DFT results

formula; symmetry; case; method; remark; result
Zn2Pd3; P4/mmm; -; r2SCAN; -; "intraband plasma frequency 6.19 eV; Fermi velocity v_F (rms) 8.72 ×10⁵ m/s; resistivity–mean free path product (ρλ) 11.7 ×10⁻¹⁶ Ω m²; min. plasma freq. 6.07 eV; maximum plasma frequency 6.44 eV; resistivity × MFP along the best axis 11.4 ×10⁻¹⁶ Ω m²"
Cu6ZnGa2; C2/m; -; r2SCAN; -; "Cu–Ga nearest-neighbor distance 2.52 Å; Cu–Zn nearest-neighbor distance 2.56 Å"
BaSn0.5Ti0.5O3/LaInO3 on BaSn0.5Ti0.5O3(001); -; -; a dielectric-dependent hybrid with spin–orbit coupling; -; "band offset VBM(first layer) − VBM(second layer) -0.429 eV; computed E_g(first layer) 4.799 eV; computed E_g(second layer) 4.873 eV"
SnPt2Ba; Pmmn; -; r2SCAN; -; average volume per atom 26 Å³ per atom
ordered Ba0.5Ca0.5Mn2As2; Pm; biaxially strained by +2% in the (001) plane; WC; -; computed bandgap energy 0.0 eV
tetragonal Cs2HgO2(101) deposited on cubic Mg2Ge(111), coincidence cell 2; -; -; r²SCAN+rVV10; -; "work of separation W_sep 0.799 J/m2; shortest interatomic distance across the interface 1.96 Å; interface dipole Δ -2.45 eV"
Ti5Pt6W; Cmmm; -; r²SCAN-L; doubtful: it includes the strain energy of another functional's geometry; enthalpy of formation -0.8 eV/atom
VSnCaO5; C2/c; -; r²SCAN+U shifted to the HSE06 gap; -; "refractive index (589 nm, 31° from c) 1.92; n(589 nm) at 53° from the a axis 1.96; refractive index n_b at 589 nm 2.03"
Au2CdSiS4; P-4; -; HSE06; -; computed direct gap E_g^dir 4.15 eV
CaB4S7; Pmn21; -; r2SCAN; -; "formation energy relative to the convex hull 43 meV per atom; cohesion energy 4.74 eV/atom; mass density 2.69 g/cc"
AuCu2AgDy4Sr4Te6Se6; Pm; -; HSE06; 4f levels left out; computed direct gap E_g^dir 1.09 eV
Be2TlRb3F8; P-3m1; -; r2SCAN; -; "average net Bader charge per Rb atom 0.91 e; average net Bader charge per Tl atom 0.88 e; average net Bader charge per Be atom 1.78 e; average net Bader charge per F atom -0.90 e"